{"compound": "FeHfIn₅", "space_group": "P4/mmm, No. 123", "method": "DFT-r2SCAN", "magnetization M [Bohr magnetons per atom]": 0.00}